compound & space group & functional & superconducting temperature by anisotropic Eliashberg theory in r2SCAN [K] \\
\hline
Zr2PbO2 & I4/mmm & anisotropic Eliashberg theory in r2SCAN & 3.3 \\
AlPdPr & P-62m & anisotropic Eliashberg theory in r2SCAN & 0.9 \\